DFT results

K2MnP2O8 in P-3, trigonal by HSE06 => computed Eg 3.60 eV
GaInPdSr in R3m, rhombohedral by r2SCAN => average Bader charge of Sr 1.38 e, average Bader charge of Pd -1.04 e, average Bader charge of In -0.20 e, average Bader charge of Ga -0.14 e